First-principles data

Calculations on BeAl2Se4 in Fd-3m with r2SCAN+rVV10 yield a lowest optical vibration at Γ of 101 cm⁻¹ and a highest vibration at Γ, with the longitudinal shift of 489 cm⁻¹. With r2SCAN+D4, we obtain for Bi2SeS2 in R-3m a lowest optical vibration at Γ of 42 cm⁻¹, a highest vibration at Γ, with the longitudinal shift of 259 cm⁻¹ and a mean frequency of the polar vibrations of 82 cm⁻¹. Calculations on K3Ba3SbP2 in P-62m with r2SCAN+rVV10 yield a lowest optical vibration at Γ of 8 cm⁻¹, a highest vibration at Γ, with the longitudinal shift of 222 cm⁻¹ and a mean frequency of the polar vibrations of 8 cm⁻¹. Calculations on AlNa3As2 in Ibam with r2SCAN+rVV10 yield a lowest optical vibration at Γ of 67 cm⁻¹ and a highest vibration at Γ, with the longitudinal shift of 361 cm⁻¹. Calculations on PbGe2Br3Cl3 in P3 with r2SCAN+rVV10 yield a lowest optical vibration at Γ of 40 cm⁻¹, a highest vibration at Γ, with the longitudinal shift of 293 cm⁻¹, a total width of the hyperbolic ranges of 145 cm⁻¹ and a lowest polar vibration of 40 cm⁻¹. Calculations on NbTl3Te4 in I-43m with r2SCAN+rVV10 yield a lowest optical vibration at Γ of 24 cm⁻¹ and a highest vibration at Γ, with the longitudinal shift of 265 cm⁻¹. With r2SCAN+rVV10, we obtain for BeNaBO3 in Cc a lowest optical vibration at Γ of 68 cm⁻¹ and a highest vibration at Γ, with the longitudinal shift of 1405 cm⁻¹. With r2SCAN+rVV10, we obtain for NaFr2AsI6 in Fm-3m a lowest optical vibration at Γ of 8 cm⁻¹ and a highest vibration at Γ, with the longitudinal shift of 178 cm⁻¹.